{"formula": "Ag₆SiSO₈", "sg": "I4₁/amd, no. 141", "xc": "GGA-PBEsol", "unit cell volume (Z = 4) [Å³]": 846.4}
{"formula": "Hf2Ta3C5", "sg": "R-3m", "xc": "PET-MAD-S 1.6 (machine-learned potential)", "unit cell volume (hexagonal axes, Z = 3) [Å³]": 348.4}